Crystal & Symmetry & Case & Method & Remark & Barrier to splitting adsorbed NH3 in r2SCAN [eV] & Transition-state energy for splitting NH3 in r2SCAN [eV] \\
\hline
Al$_{2}$NbTi$_{3}$ & P$\bar{3}$m1, trigonal & (11$\bar{2}$0) surface plane & r2SCAN & on (11−20), N next to Nb and Ti, H to Ti & 0.55 & -0.453 \\